Y4As3Se (space group I4/mmm) was studied in r2SCAN, where its conventional cell volume equals 391.2 Å³ and its number of atoms in the cell equals 16.
Ga2BP3 (space group Cc) was studied in PBE, where its cell volume V (24 atoms) equals 417.0 Å³ and its volume per atom equals 17.37 Å³.
Within r2SCAN+U, orthorhombic CrDyO3 is found to have a cell volume of 218.2 Å³, a number of formula units Z of 4 and a volume per atom of 10.91 Å³.
HgAgRbS2 (space group I-4m2) was studied in HSE06, where its cell volume V (10 atoms) equals 260.5 Å³ and its volume per atom equals 26.05 Å³.